TiRh₂ (Cmmm, #65) was studied in DFT-r2SCAN, where its net magnetization equals 0.0 μB per atom. VCuPd₂ (I4̄m2, #119) was studied in PBEsol+SOC, where its net magnetization equals 0.3 μB per atom. Within DFT-HSE06, PtZnP6 (Pn-3) is found to have a net magnetization of 0.0 μB per atom. CaFe₇O₁₂ (Im3̄, #204) (on the lattice of CaZn7O12) was studied in DFT-r2SCAN, where its net magnetization equals 1.4 μB per atom. Ti₂CrCoPt₂Al₂ (Pmmm, #47) was studied in DFT-r2SCAN (remark: doubtful), where its net magnetization equals 0.1 μB per atom. Within DFT-r2SCAN, ordered TiMnIrGa₀.₅Al₀.₅ (C222, #21) is found to have a net magnetization of 0.0 μB per atom. Sc3Ti2Si3 (P63/mcm) was studied in DFT-r2SCAN (remark: the magnetic order is undecided), where its net magnetization equals 0.3 μB per atom. Within DFT-r2SCAN, ScAlTiO5 (Pnma) is found to have a net magnetization of 0.0 μB per atom.